Calculated properties

r²SCAN+rVV10 run on Se1 Si1 Te1 [P21/c] finished: cell volume V = 365.2 Å³, number of formula units Z = 4
DFT (PBE) run on γ-TiAl [P4/mmm] finished: conventional cell volume = 32.46 Å³, number of formula units Z = 1, volume per atom = 16.23 Å³
DFT (r2SCAN) run on Ag16 Ge7 Hg8 O32 Pt1 [P1] finished: unit cell volume = 941.4 Å³, number of formula units Z = 1
PET-MAD-S 1.6+D3(BJ) (machine-learned potential) run on antimony(III) telluride [R-3m] finished: cell volume V (hexagonal axes) = 493.3 Å³, number of formula units Z = 3
DFT (PBEsol) run on L12 Mn3Ge [Pm-3m] finished: volume of the conventional unit cell (4 atoms) = 46.39 Å³, volume per atom = 11.60 Å³
SOGGA run on Nb4NiPt3Si8 [I-42m] finished: cell volume (Z = 2) = 463.6 Å³, volume per atom = 14.49 Å³
DFT (r2SCAN) run on Lu2Co3Ru [P63/mmc] finished: unit-cell volume (Z = 2) = 183.8 Å³, volume per atom = 15.32 Å³
r²SCAN+rVV10 run on InGaSb4 [Cmc21] finished: unit cell volume = 795.1 Å³, number of formula units Z = 4
DFT (PBEsol) run on O1 Sc4 [Cmce] finished: conventional cell volume (20 atoms) = 372.6 Å³
DFT (PBEsol) run on La1 Nb1 O1 P1 [P4/nmm] finished: conventional cell volume = 146.3 Å³, number of atoms in the cell = 8
PET-OMat-S (machine-learned potential) run on Ga4P3As [I-42m] finished: conventional cell volume (16 atoms) = 344.8 Å³
GFN1-xTB (tight binding) run on As7 In8 Sb1 [I-42m] finished: cell volume (32 atoms) = 918.9 Å³
DFT (r2SCAN) run on Ba1 Cu4 F12 [Im-3m] finished: unit cell volume = 468.9 Å³, number of formula units Z = 2
DFT (r2SCAN) run on In2Ge3N4 [P-1] finished: cell volume = 582.5 Å³, number of formula units Z = 4
PET-OMAD-S (machine-learned potential) run on Al3 As1 Ga2 Sb4 [Cm] finished: unit cell volume = 552.1 Å³, number of atoms in the cell = 20
r²SCAN+rVV10 run on Ba5GeBi2 [Pnma] finished: cell volume V (Z = 4) = 1338 Å³
r²SCAN+D3(BJ) run on N1 V8 [P42/mnm] finished: unit cell volume (Z = 2) = 218.8 Å³
DFT (PBEsol) run on Ge8 Mg3 Zn1 [R-3m] finished: unit cell volume (hexagonal axes) = 732.4 Å³, number of atoms in the cell = 36
r²SCAN+rVV10 run on Cs1 F3 Tl1 [R-3] finished: cell volume V (hexagonal axes) = 636.9 Å³, number of formula units Z = 6
r²SCAN+rVV10 run on Au1 I4 Rb5 [I4/mmm] finished: unit cell volume = 944.6 Å³, number of formula units Z = 2
DFT (r2SCAN) run on Ba2ZrSnO6 [P4/mmm] finished: volume of the unit cell = 145.2 Å³, number of formula units Z = 1
hybrid DFT (HSE06) run on Hf1 Ir1 Mn1 Sn1 [F-43m] finished: cell volume V (Z = 4) = 255.7 Å³, volume per atom = 15.98 Å³
PET-MAD-S 1.6 (machine-learned potential) run on Hf5 S3 Te1 [Cm] finished: volume of the unit cell (18 atoms) = 369.2 Å³
DFT (PBEsol) run on B2 In1 P3 [P3m1] finished: unit-cell volume = 91.23 Å³, number of formula units Z = 1, volume per atom = 15.20 Å³